First-principles data

WC gives a slab cut parallel to the (110) plane of CdLu (≈13-Å-thick layer) a vacuum work function of 3.4 eV.
r²SCAN gives a (001)-oriented AlMgB$_4$ surface in Cmmm, no. 65 a vacuum work function of 4.7 eV.